Computed values

[HSE06, with r²SCAN's spin-orbit correction] BiK₃Te₃ (P2₁3, no. 198), light: 520, lifetime: 1, gap: HSE06, bands: semilocal: computed band gap Eg in the photovoltaic cell = 1.72 eV